First-principles data

| crystal | symmetry | method | strain ε of the layer when freed from the bulk [%] | stacking period per layer in the parent crystal [Å] | shortest distance between atoms in adjacent layers [Å] |
|---|---|---|---|---|---|
| CuTa₄S₈ | P1̄ | r2SCAN+rVV10 | 0.0 | 12.50 | 3.49 |